NiY4S3 (space group #166); r²SCAN; heat of formation -1.76 eV atom⁻¹
PtZrSSe3 (space group #6), 2D sheet, 1L nanosheet; rVV10; heat of formation -0.72 eV atom⁻¹
Y3VO6 (space group Ia-3); r2SCAN+U; heat of formation -3.53 eV atom⁻¹
WMoPd4 (space group P4/mmm); r²SCAN; heat of formation -0.05 eV atom⁻¹
Fe2.5V2.5SiB2 (space group #140), configurationally random alloy; r²SCAN; heat of formation -0.46 eV atom⁻¹
ZnAuCuGeS4 (space group #82); r²SCAN; heat of formation -0.44 eV atom⁻¹
orthorhombic VCaO3; r2SCAN+U; heat of formation -2.94 eV atom⁻¹
Y2LaSb (space group #63); r2SCAN+rVV10; heat of formation -0.74 eV atom⁻¹
Ag2Pd2Ca7 (space group #44); r²SCAN; heat of formation -0.39 eV atom⁻¹
NpU3Cs3S8 (space group #166); r2SCAN+rVV10; heat of formation -1.84 eV atom⁻¹
Ag3Pd12Mn (space group #123); r²SCAN; heat of formation -0.12 eV atom⁻¹
CaY11Rh6Pt30 (space group P-3m1); r²SCAN; heat of formation -0.93 eV atom⁻¹
Lu2CoGe6 (space group C2/m); r²SCAN; heat of formation -0.47 eV atom⁻¹
Be3SiAs2Se2 (space group #115); r²SCAN; heat of formation -0.60 eV atom⁻¹
Ni6CrTi (space group #25); HSE06 (remark: doubtful: it includes the strain energy of another functional's geometry); heat of formation -0.10 eV atom⁻¹
coulsonite (V2FeO4); optB88-vdW; heat of formation -2.17 eV atom⁻¹